First-principles data

Within r²SCAN+rVV10, monoclinic Ti4MoWSe2Te10 (Cm) is found to have a volume of the conventional unit cell of 939.0 Å³ and a number of formula units Z of 2.
Within SevenNet-0 (machine-learned potential), monoclinic MgAg5 (C2/m) is found to have a volume of the conventional unit cell of 217.2 Å³, a number of formula units Z of 2 and a volume per atom of 18.10 Å³.